Calculations on ErCuS₂ [Pnma, no. 62] with r²SCAN yield a hole mass along the b-axis of 0.72 m0, a c-axis hole effective mass of 1.4 m0 and an a-axis hole mass m_h,a of 2.1 m0.
Calculations on Li₂PbMnI₆ [R3, no. 146] with r²SCAN+U+rVV10 yield a hole effective mass m_h* in the (001) plane of 1.6 m0 and a c-axis hole effective mass of 3.2 m0.
With r²SCAN+rVV10, we obtain for Rb₃Bi₃SnS₈ [R-3m, no. 166] a hole effective mass m_h* in the (001) plane of 1.3 m0 and a c-axis hole effective mass of 8.0 m0.
With r²SCAN+U, we obtain for Ba₅Ho₈Mn₄O₂₁ [I4/m, no. 87] a hole effective mass m_h* in the (001) plane of 37 m0 and a c-axis hole effective mass of 19 m0.
Calculations on silver tetrachlorogallate [I-4, no. 82] with r²SCAN+rVV10 yield a hole effective mass m_h* in the (001) plane of 7.8 m0 and a c-axis hole effective mass of 17 m0.
With r²SCAN+rVV10, we obtain for Na₂BiInCl₆ [R3, no. 146] a hole effective mass m_h* in the (001) plane of 5.2 m0 and a c-axis hole effective mass of 5.2 m0.
Calculations on Ba₄SnF₁₀ [I4/m, no. 87] with r²SCAN yield a c-axis hole effective mass of 2.5 m0.
With r²SCAN+rVV10, we obtain for Ca₆TeSe₅ [C2/m, no. 12] a hole mass m_h at 9 degrees from [101] of 0.65 m0, a hole mass along the b-axis of 0.77 m0 and a hole mass m_h at 9 degrees from [10−1] of 0.78 m0.
Calculations on C₉H₁₂Br₂CuN₄O₃ [P-1, no. 2] with r²SCAN+rVV10 yield a hole mass m_h at 5 degrees from [1−10] of 8.3 m0, a hole mass m_h at 17 degrees from [110] of 16 m0 and a valence-band hole effective mass at an angle of 10° to the reciprocal axis c* of 41 m0.
Calculations on alpha-zirconium sulfate with r²SCAN yield a hole mass along the b-axis of 4.3 m0, an a-axis hole mass m_h,a of 12 m0 and a c-axis hole effective mass of 16 m0.
Calculations on S [C2221] with r²SCAN+rVV10 yield an a-axis hole mass m_h,a of 0.62 m0, a c-axis hole effective mass of 0.99 m0 and a hole mass along the b-axis of 2.2 m0.
With r²SCAN+rVV10, we obtain for RbSb3Se5 [Pnma] a c-axis hole effective mass of 0.99 m0, a hole mass along the b-axis of 1.1 m0 and an a-axis hole mass m_h,a of 4.7 m0.
With r²SCAN+rVV10, we obtain for Tl₃Pb₂SbS₆ [C2/m, no. 12] a hole mass along the b-axis of 0.41 m0, a hole mass m_h at 2 degrees from [101] of 0.50 m0 and a hole mass m_h at 4 degrees from [10−1] of 1.6 m0.
With r²SCAN+rVV10, we obtain for Ba₂SrPbSe₄ [P2/m, no. 10] a hole mass m_h at 15 degrees from [101] of 0.75 m0, a hole mass along the b-axis of 0.78 m0 and a hole mass m_h at 15 degrees from [10−1] of 1.8 m0.
With r²SCAN+rVV10, we obtain for RaAl2S4 [Cccm] an a-axis hole mass m_h,a of 1.5 m0, a hole mass along the b-axis of 2.0 m0 and a c-axis hole effective mass of 2.8 m0.
Calculations on HgTiMoO₆ [P3, no. 143] with r²SCAN yield a hole effective mass m_h* in the (001) plane of 1.3 m0 and a c-axis hole effective mass of 1.1 m0.
With r²SCAN, we obtain for SrNb(PO₄)₂ [C2/m, no. 12] a hole mass along the b-axis of 5.9 m0.
With r²SCAN+rVV10, we obtain for RbMg₄As₂P [P4/mmm, no. 123] a hole effective mass m_h* in the (001) plane of 1.2 m0 and a c-axis hole effective mass of 0.54 m0.
With r²SCAN+U, we obtain for FePO4 [Pna21] an a-axis hole mass m_h,a of 4.0 m0, a c-axis hole effective mass of 7.1 m0 and a hole mass along the b-axis of 7.7 m0.
With r²SCAN, we obtain for K₄In₂Si₈O₂₁ [P2₁/c, no. 14] a hole effective mass at 2° from the a axis of 8.7 m0.
With r²SCAN, we obtain for GdYScSbO₇ [Imma, no. 74] an a-axis hole mass m_h,a of 0.60 m0, a hole mass along the b-axis of 2.0 m0 and a c-axis hole effective mass of 4.7 m0.
With r²SCAN+rVV10, we obtain for Rb2GeCl4F2 [C2/m] a hole mass along the b-axis of 0.93 m0, a c-axis hole effective mass of 1.4 m0 and a hole effective mass perpendicular to the bc plane of 42 m0.
Calculations on Rb₂NiPt₂S₄ [Fmmm, no. 69] with r²SCAN+rVV10 yield a c-axis hole effective mass of 1.3 m0, an a-axis hole mass m_h,a of 1.8 m0 and a hole mass along the b-axis of 3.1 m0.
Calculations on K₂NaTlAs₂ [Ibam, no. 72] with r²SCAN+rVV10 yield an a-axis hole mass m_h,a of 0.47 m0 and a c-axis hole effective mass of 0.89 m0.